{"formula": "Y2MgAl3", "sg": "R-3m", "xc": "DFT-PBEsol", "cell volume V (hexagonal axes, Z = 9) [Å³]": 1130}
{"formula": "K2CrRhF6", "sg": "Fm-3m", "xc": "r2SCAN+U", "cell volume V [Å³]": 594.4, "number of formula units Z": 4}